Calculated properties

| compound | symmetry | system | functional | remark | result | experimental value |
|---|---|---|---|---|---|---|
| Zn2TaNb3N8 | R-3m | - | DFT-LDA | - | mean atomic volume 11.5 Å3/atom | - |
| Cs2KVOF5 | I4mm | - | r²SCAN+U | - | μ_V 0.75 μB; μ_O -0.11 μB | - |
| trigonal In5AlN4P2 | P3m1, #156 | substitutional zinc on the indium site (site 5 of 5), 20% Zn substitution | GAM | - | density of states N(E) averaged over approximately EF ± 0.4 eV 0.160 states/eV per atom | - |
| orthorhombic Sc2MgMo | Pmmm, #47 | - | r²SCAN | - | absolute value of the nuclear quadrupole coupling constant of magnesium 3.30 MHz; frequency of the uppermost Mg NQR line 0.973 MHz; Vzz at the Mo nucleus 7.90 ×10²¹ V/m²; η of the EFG at Mo 0.08; absolute value of the nuclear quadrupole coupling constant of molybdenum 4.20 MHz; frequency of the uppermost Mo NQR line 1.26 MHz | - |
| rhombohedral LaB2C | R-3m, #166 | - | DFT-LDA | without LO-TO splitting | ω_max(Γ) 1383 1/cm | - |
| monoclinic KLaP4O12 | P21, #4 | - | r²SCAN | - | average Bader charge of K 0.90 e; average Bader charge of La 2.38 e; average Bader charge of P 3.88 e; average Bader charge of O -1.57 e | - |
| monoclinic MoO3 | Pc, #7 | - | r²SCAN+rVV10 and r²SCAN | - | position of the strongest Raman peak 645 1/cm; area fraction of the most intense Raman line in per cent 12; Raman efficiency of the strongest peak 2000 ×10⁻⁹ per cm per sr; summed Raman efficiency ΣS_i (all peaks) 16000 ×10⁻⁹ per cm per sr; average electronic contribution to the dielectric constant 5.52 | MoO3 (Pnma): electronic permittivity = 5.31 |
| glassy silicon lanthanum oxynitride (La/(Si+La) = 0.47, N/(N+O) = 0.05) | - | - | a learned potential | - | mass density (ρ) 4.469 g/cm3; number density 68.109 atoms/nm³; cation coordination number (average) 5.547 | - |
| NiBi3 | P21/m | - | r²SCAN+rVV10 | - | spectral reflectance R(λ) at 450 nm 61 %; spectral reflectance R(λ) at 550 nm 60 %; spectral reflectance R(λ) at 633 nm 61 %; spectral reflectance R(λ) at 650 nm 62 % | - |
| orthorhombic Y3Zn4Ga4 | Immm, #71 | - | r²SCAN | - | CIE L* 71; CIE a* 7; b* coordinate in CIELAB colour space 0.00; chroma C* 7 | - |
| monoclinic LiInW2O8 | C2/c, #15 | - | r²SCAN | - | modulus of elasticity in shear 51.9 GPa; Young's modulus 133 GPa; ν 0.28; calculated density 7.41 g/cm3; hydrostatic bulk modulus 98.5 GPa; universal anisotropy index A^U 0.70 | density = 7.31 g/cm³ (single crystal) |
| orthorhombic SrFe2OSe2 | Pmmn, #59 | - | r²SCAN | - | E_f -1.38 eV per atom | - |
| tetragonal PtZn2Ga | P4/mmm, #123 | - | GGA-PBEsol | - | resistivity–mean free path product in the basal plane 11.48 10⁻¹⁶ Ω m²; bulk resistivity × MFP, c direction 10.73 10⁻¹⁶ Ω m²; Poisson's ratio from the Hill-averaged bulk and shear moduli 0.376 | - |
| tetragonal Ti2MoNi | P4/mmm, #123 | - | r²SCAN | - | free-carrier plasma frequency 4.94 eV; rms Fermi velocity ⟨v_F²⟩^(1/2) 4.64 ×10⁵ m/s; ρ·λ 9.84 ×10⁻¹⁶ Ω m²; minimum plasma energy ħω_p 4.33 eV; ωp,max 5.97 eV; ρλ along the most favorable axis 7.19 ×10⁻¹⁶ Ω m² | - |
| triclinic Bi25GaO39 | P1, #1 | substitutional lead on the bismuth site, Wyckoff site 1a, x = 0.25, y = 0.07, z = 0.58 | r²SCAN with HSE06 band edges | further charges may be stable | number of singly occupied orbitals in the +2 charge state 1; number of singly occupied orbitals in the 0 charge state 1; number of singly occupied orbitals in the -1 charge state 0.00 | - |
| Pd2CuAu | R3m | - | r²SCAN | - | unscreened Drude plasma frequency ħω_p 6.06 eV; minimum unscreened plasma energy over polarizations 5.35 eV; −Re(ε)/Im(ε) at a wavelength of 633 nm 0.57; solar absorptance at zero transmittance 32 %; visible light transmission (VLT) through a 10 nm film 25 %; spectral width of the hyperbolic regime 0.00 eV | - |
| rhombohedral Bi2CdRhO6 | R3, #146 | - | r²SCAN | - | electronic density of states at the Fermi level N(EF) 0.17 per eV per atom | - |
| V4GaSnC2 | P-6m2 | - | PET-OMat-S (machine-learned potential) | - | frequency of the lowest Γ-point optical mode (negative values denote imaginary frequencies) 85.12 1/cm | - |
| orthorhombic PdCuAg | Cmcm, #63 | - | r²SCAN | - | interband contribution to ε2 at 0.5 eV 48; interband contribution to ε2 at 0.75 eV 22; interband contribution to ε2 at 1 eV 18; interband contribution to ε2 at 1.25 eV 19; interband contribution to ε2 at 1.5 eV 17; interband contribution to ε2 at 2 eV 14 | - |
| orthorhombic BiTaO4 | - | (101) surface | DD-RSH-CAM, as a correction to r²SCAN | - | surface DD-RSH-CAM ionization potential 7.17 eV; surface DD-RSH-CAM electron affinity 1.95 eV | - |
| triclinic Nb2V4W5 | P-1, #2 | - | r²SCAN | - | 400–700 nm absorption cross section per volume of a sphere in water in the small-particle limit 12 μm²/μm³; 700–1350 nm absorption cross section per volume of a sphere in water in the small-particle limit 4.2 μm²/μm³ | - |
| CaSn(OH)2Br2 | P3m1 | - | r²SCAN | - | hull distance 68 meV atom⁻¹; E_coh per atom 3.85 eV per atom; calculated density 4.00 g/cm3; formation enthalpy with spin-orbit coupling -1.552 eV per atom | - |
| Cu4TiTe4 | I-42m | electrons | HSE06 + spin-orbit coupling | - | (PF/τ)_max (300 K) 11 ×10¹⁰ W/(m K² s); (PF/τ)_max (600 K) 23 ×10¹⁰ W/(m K² s); (PF/τ)_max (900 K) 36 ×10¹⁰ W/(m K² s) | - |
| tetragonal ordered Mg0.5Zn0.5Se | I-42d, #122 | native selenium interstitial | HSE | further charges may be stable | transition level ε(0/+2) measured from the VBM 0.32 eV; transition level ε(0/+2) measured down from the CBM 2.74 eV | - |
| monoclinic C10H10F4N2Zn | P21/c, #14 | - | HSE06+D3(BJ) | - | calculated smallest direct gap 3.903 eV; directional harmonic mean hole mass ⟨1/mh*⟩⁻¹ 4.291 m_0 | - |
| hexagonal Ho6CoTe2 | P-62m, #189 | Co–Te antisite pair, charge: 0 | r²SCAN+rVV10 | - | E_f (close antisite pair) 1.76 eV | - |
| monoclinic Sc4OsCl4 | C2/c, #15 | - | HSE | - | calculated VBM–CBM gap 1.43 eV | - |
| tetragonal Cs2VCl4Br2 | I4/mmm, #139 | - | MACE-MPA-0 (machine-learned potential) | - | Hill shear modulus 4.72 GPa; Young's modulus E in the Hill approximation 11.64 GPa; elastic stiffness coefficient c11 14.96 GPa; elastic stiffness coefficient c12 3.85 GPa; elastic stiffness coefficient c13 3.55 GPa; elastic stiffness coefficient c33 13.67 GPa | - |
| orthorhombic Sc3SbSe2 | Immm, #71 | at 0.5 GPa | GGA-PBEsol | - | frequency of the lowest Γ-point optical mode (negative values denote imaginary frequencies) 66.19 1/cm | - |
| orthorhombic La2AlGe3 | Pmm2, #25 | - | r²SCAN | - | CIE L* 78; CIE a* 4; b* coordinate in CIELAB colour space 9; chroma C* 10 | - |
| orthorhombic ZrCuAl | Imm2, #44 | - | r²SCAN | - | ρλ figure of merit along the worst transport axis 24.2 ×10⁻¹⁶ Ω m² | - |
| tetragonal Sc2Zn2Ga | P4/mbm, #127 | - | r²SCAN | - | interband contribution to ε2 at 0.5 eV 39; interband contribution to ε2 at 0.75 eV 25; interband contribution to ε2 at 1 eV 25; interband contribution to ε2 at 1.25 eV 30; interband contribution to ε2 at 1.5 eV 29; interband contribution to ε2 at 2 eV 17 | - |